First-principles data

Cs2Ca3(SO4)4 (P2_1/c, No. 14) | r2SCAN meta-GGA | elastic constant C46: -3.4 GPa
Ti2NiRuSb2 (I-42d, No. 122), mobile holes (h⁺) | r2SCAN + SOC (remark: The undoped crystal's own electrons and holes change the coefficient by 10 μV/K or more up to 10¹⁹ per cm³ at 600 K and up to 10²⁰ at 900 K, and the second set's often at heavier doping and lower temperature too. Those values, of which some even have their sign reversed, hang on the gap, and on giving electrons and holes the same relaxation time. HSE06 gives these bands a gap of 0.75 eV) | 300 K Seebeck coefficient when doped to 1e+18 carriers per cubic centimeter: 497 uV/K | 300 K Seebeck coefficient when doped to 1e+19 carriers per cubic centimeter: 305 uV/K | 300 K Seebeck coefficient when doped to 1e+20 carriers per cubic centimeter: 152 uV/K | 300 K Seebeck coefficient when doped to 1e+21 carriers per cubic centimeter: 82 uV/K
Ag2HgGeTe2S2 (C2), Li on Hg's site, in the growth that favours it most | r2SCAN+rVV10 with HSE06 band edges | defect formation enthalpy with the Fermi energy at midgap: 0.50 eV
Zr2Zn3Ga (Pmm2, No. 25) | MACE-MPA-0 (machine-learned potential) | enthalpy of formation: -0.39 eV per atom
Sr2Mn2OSe2F2 (I4/mmm, No. 139) | r2SCAN meta-GGA | main component Vzz of the EFG tensor at Se: 1.23 ×10²¹ V/m² | (Vxx − Vyy)/Vzz at the Se site: 0.00 | main component Vzz of the EFG tensor at F: 0.40 ×10²¹ V/m² | (Vxx − Vyy)/Vzz at the F site: 0.00
rhombohedral yttrium oxyfluoride (R-3m, No. 166), interstitial Ga (Ga_i) diffusion, 3+ charge state | r2SCAN meta-GGA (remark: In r2SCAN a form with the displaced host atom further from the guest, or the host further rearranged, lies up to 0.4 eV below the lowest compact form; In r2SCAN the search met a form with two or more host atoms on other elements' sites, 2.1 eV under the path's top) | migration barrier within the (0 0 1) plane: 2.00 eV | migration barrier ΔEm in all three dimensions (upper limit): 3.44 eV
Na6MgZr3Si2O8(PO4)4 (P1) | r2SCAN+rVV10 | net spin moment: 0.00 μB per atom
(001) Co5Al4Si surface (P4/mmm, No. 123) | r2SCAN meta-GGA | surface energy σ: 2.56 J/m2
BeP2 (P21/c), at 600 K | r2SCAN meta-GGA | κph ∥ a: 26 W/(m·K) | lattice thermal conductivity along the b axis: 32 W/(m·K) | κL along c: 42 W/(m·K)
PdPt8Cu2 (C2/m) | r2SCAN meta-GGA | main component Vzz of the EFG tensor at Pd: 2.27 ×10²¹ V/m² | (Vxx − Vyy)/Vzz at the Pd site: 0.44 | unsigned quadrupole coupling constant (QCC) of Pd: 36.2 MHz | highest Pd NQR frequency: 10.5 MHz | main component Vzz of the EFG tensor at Cu: 0.93 ×10²¹ V/m² | (Vxx − Vyy)/Vzz at the Cu site: 0.25
Co4PtIn5 (P4/mmm) | r2SCAN meta-GGA | magnitude of ms(Co) with SOC: 1.28 μ_B
ZrTaGe2Si2 (C2/m, No. 12) | PET-OMAD-S (machine-learned potential) (remark: without LO-TO splitting) | highest phonon wavenumber at q = 0 (without LO–TO splitting): 282 cm⁻¹